Computed values

According to r2SCAN, the (11$\bar{2}$0) facet of rhombohedral BaMgPdSr in R3m, #160 (11.4-Å-thick slab) has a surface energy of 0.44 J/m².

According to r2SCAN, the (0001) facet of 6H-perovskite Ba$_3$O$_9$Ru$_2$Zn (terminated by half a layer of Zn over 3 O) has a surface energy of 0.97 J/m².

At the r2SCAN level, the (110) facet of Heusler Co$_2$MnSb (terminated by Co$_2$MnSb over Co$_2$MnSb) shows a surface energy of 1.60 J/m².

According to HISS, the (11$\bar{2}$0) facet of trigonal Cd$_2$HgSSe$_2$ in P3m1, #156 (4.3-Å-thick slab) (remark: doubtful: it includes the strain energy of another functional's geometry) has a surface energy of 0.26 J/m².

According to r2SCAN+U, the (130) facet of monoclinic O$_3$SiV in C2/c, #15 has a surface energy of 1.47 J/m².

According to r2SCAN+rVV10, the (100) surface of YScInN3 in P4/nmm (9.9 Å film) has a surface energy of 2.35 J/m².

At the r2SCAN level, the (331) surface of Bi2Pt2O7 in Fd-3m (remark: may be polar) shows a surface energy of 1.09 J/m².

According to r2SCAN+rVV10, the (001) facet of tetragonal Ag$_2$SnZn in P4/mmm, #123 has a surface energy of 0.51 J/m².

At the r2SCAN+rVV10 level, the (211) facet of zincblende HgS shows a surface energy of 0.35 J/m².

According to r2SCAN+rVV10, the (041) surface of ThPa2Te3 in Cmcm (remark: perhaps lowered by a distortion) has a surface energy of 0.91 J/m².

According to r2SCAN, the (10$\bar{1}$2) facet of trigonal NaS$_3$Sc$_2$ in P$\bar{3}$m1, #164 has a surface energy of 0.54 J/m².

According to vdW-DF2, the (001) facet of orthorhombic AlNi$_6$Ti$_5$ in Immm, #71 (17.9-Å-thick slab) (remark: doubtful: it includes the strain energy of another functional's geometry) has a surface energy of 1.47 J/m².

At the r2SCAN level, the (110) facet of monoclinic O$_{10}$S$_3$Sb$_2$ in C2/c, #15 shows a surface energy of 0.26 J/m².

At the BLYP level, the (100) facet of tetragonal perovskite Cl$_3$CsSr (3.9-Å-thick slab) shows a surface energy of 0.26 J/m².

According to r2SCAN, the (001) facet of orthorhombic Lu$_2$O$_5$Zr in Cmcm, #63 (5.4-Å-thick slab) has a surface energy of 1.58 J/m².

At the r2SCAN+rVV10 level, the (210) facet of cubic AsRh$_2$ in Fm$\bar{3}$m, #225 shows a surface energy of 2.07 J/m².

At the r2SCAN+rVV10 level, the (10$\bar{1}$4) facet of rhombohedral GdO in R$\bar{3}$m, #166 shows a surface energy of 0.94 J/m².

According to r2SCAN, the (112) facet of orthorhombic Ga$_4$TmZr in Imm2, #44 has a surface energy of 1.24 J/m².

At the r2SCAN level, the (11-26) surface of Gd2Mn2Ni5Cu3 in R3m shows a surface energy of 1.67 J/m².

According to r2SCAN, the (210) facet of orthorhombic FeGaMn in Pnma, #62 has a surface energy of 1.66 J/m².

According to r2SCAN, the (120) surface of TbRu2P in Pnma has a surface energy of 1.66 J/m².

At the r2SCAN level, the (111) facet of tetragonal CaCdF$_8$NaY in I$\bar{4}$m2, #119 shows a surface energy of 0.58 J/m².

At the HSE06 level, the (110) facet of orthorhombic As$_2$Ga$_3$P in Cmc2$_1$, #36 (11.6-Å-thick slab) shows a surface energy of 0.63 J/m².

At the LDA level, the (110) facet of tetragonal Co$_3$Zn in P4/mmm, #123 (7.1-Å-thick slab) (remark: doubtful: it includes the strain energy of another functional's geometry) shows a surface energy of 2.63 J/m².

According to r2SCAN, the (001) facet of tetragonal MnRuV$_2$ in P4/mmm, #123 (terminated by half a layer of Ru over V) has a surface energy of 3.01 J/m².

At the r2SCAN level, the (001) surface of Ti3SnO8 in Immm (ending in 2 O over Ti3SnO4) shows a surface energy of 0.82 J/m².

At the r2SCAN level, a PtFeZr4(321) slab in I422 shows a surface energy of 1.86 J/m².

According to r2SCAN, the (100) facet of orthorhombic Pd$_2$PtTi$_2$ in Cmcm, #63 has a surface energy of 2.09 J/m².

According to PBEsol, the (110) facet of tetragonal GaO$_6$Pt$_2$ in P4$_2$/mnm, #136 has a surface energy of 1.35 J/m².

At the r2SCAN level, the (110) facet of cubic Ca$_7$LuPd$_8$ in Pm$\bar{3}$m, #221 shows a surface energy of 0.82 J/m².

At the r2SCAN level, the (10$\bar{1}$0) facet of hexagonal O$_4$TaTl$_3$ in P6$_3$, #173 shows a surface energy of 0.14 J/m².

At the r2SCAN level, the (101) facet of tetragonal Mg$_2$O$_7$Ru$_2$ in I4$_1$22, #98 shows a surface energy of 1.10 J/m².